{"compound": "HfS₅Se₃Sn₂Ti", "space_group": "Pm", "method": "rev-vdW-DF2", "unit cell volume [Å³]": 278.1, "number of formula units Z": 1}
{"compound": "CTaV", "space_group": "P3m1", "method": "r2SCAN", "unit cell volume (3 atoms) [Å³]": 37.08}
{"compound": "Co₅Ga₆V", "space_group": "Immm", "method": "r2SCAN", "unit cell volume (Z = 2) [Å³]": 290.7, "volume per atom [Å³]": 12.11}
{"compound": "wurtzite BP", "method": "GAM", "unit cell volume [Å³]": 45.94, "number of formula units Z": 2, "volume per atom [Å³]": 11.48}